DFT results

Crystal, Space group, Case, Method, Result
potassium manganese gold oxide (K3Mn2AuO4), P4/mmm, "double counting: following, kelvin: 600", "PBEsol+DMFT at 600 K, paramagnetic", computed energy gap of the paramagnetic state from dynamical mean-field theory 0.0 eV; largest long-lived local moment along one axis in paramagnetic DMFT 3.9 μ_B; largest equal-time local moment along one axis in DMFT 3.98 μ_B
lead titanium fluoride (PbTiF6), F-43m, -, an optimally tuned hybrid (PBE-based), optimally tuned α_SR 38.5 %; mean-square spread of the Wannier orbital chosen for optimal tuning 0.61 Å²